Simulation summary

| Formula | Space group | Case | expt. | Method | Result |
|---|---|---|---|---|---|
| Ba₂LaFe₃O₉ | P4/mmm | double counting: following, kelvin: 600 | - | PBEsol+DMFT at 600 K | minimum of the magnetic-ion character at the VBM and at the CBM (DMFT, 0 if gapless or if the gap is set by a wide band) 0.00 % |
| CaPtO₃ | P6₃22 | - | - | HSE06 | formation energy per atom -1.58 eV/atom |
| Hf₃Sn₂S₅Se₅ | P3m1 | chromium on the tin site (Cr(Sn)) (site 2 of 2), 1 in every 6 substituted | - | r²SCAN+rVV10 | lattice parameter a 3.694 Å; unit-cell parameter c 30.18 Å; mean dopant-site bond length (CN = 6) 2.487 Å; relative change in volume per atom -1.556 % |
| rutile SnO2 | P42/mnm | Be on Sn's site | - | HSE06 | (+1/+2) defect level above the top of the valence band 1.11 eV; (+1/+2) defect level below the bottom of the conduction band 1.73 eV; (−2/−1) defect level above the top of the valence band 1.52 eV; (−2/−1) defect level below the bottom of the conduction band 1.32 eV |
| Zr₆NS₅O₂₁F₁₅ | P1 | - | - | r2SCAN | bulk elastic modulus 15 GPa |
| Sc₂MgRh₄In | P4/mmm | - | - | r2SCAN | Sc 3d contribution to N(EF) in states per eV per Sc atom 0.30; Rh 4d contribution to N(EF) in states per eV per Rh atom 0.22; In 5s contribution to N(EF) in states per eV per In atom 0.040; In 5p contribution to N(EF) in states per eV per In atom 0.33 |
| Zr3AlN | Cmcm | +1% uniaxial strain along [010] | - | r2SCAN | N(E) within ~0.2 eV of EF 0.530 states/eV per atom; strain energy Es 0.968 meV atom⁻¹; tension-positive uniaxial stress 1.720 GPa |
| MnTiF₆·6H₂O | R3̄ | - | - | r²SCAN+U+rVV10 | cell volume per atom 10.0 Å^3/atom |
| Fe₂Co₃Al | I4/mmm | - | - | r2SCAN | maximum magnetic moment on an individual atom 3.05 μB; magnetization 1.70 T; magnitude of the spin polarisation of the Fermi-level density of states 100 %; lowest energy among non-FM spin configurations, referenced to FM 166 meV per magnetic atom |
| Ra2LuPoO6 | Fm-3m | - | - | r2SCAN | formation energy per atom -2.55 eV/atom |
| Sc₆CoBi₂ | P6̄2m | - | - | r2SCAN | reflectivity for light of wavelength 450 nm 43 %; reflectivity for light of wavelength 550 nm 43 %; reflectivity for light of wavelength 633 nm 47 %; reflectivity for light of wavelength 650 nm 47 % |
| Th₂NAsO | P3m1 | - | - | HSE06 | calculated largest Eg near the Fermi energy 1.550 eV; calculated energy of the lowest unoccupied state relative to the highest occupied state 1.550 eV |
| Na₃BN₂ | P2₁/c | - | - | r2SCAN | nearest-neighbour bond length d(B–N) 1.35 Å; nearest-neighbour bond length d(Na–N) 2.39 Å |
| In₇N₂P₄As | R3m | under uniaxial strain of -2.25% in the [112̄0] direction | - | PBEsol | lowest zone-centre optic mode frequency (negative when imaginary) 26.62 1/cm |
| Ru₃Ir₅ | Cmmm | - | - | r2SCAN | Ru 4d contribution to N(EF) in states per eV per Ru atom 1.13; Ir 5d contribution to N(EF) in states per eV per Ir atom 0.76 |
| Ta₂AlC MAX phase | - | - | shear modulus 121 GPa (211 MAX phase), Young's modulus 292 GPa (211 MAX phase), Poisson's ratio 0.2 (211 MAX phase) | optB86b-vdW | isotropic shear modulus 125 GPa; Young's modulus (isotropic average) 311 GPa; isotropic transverse contraction ratio 0.241; C11 346 GPa; C12 120 GPa; C13 134 GPa |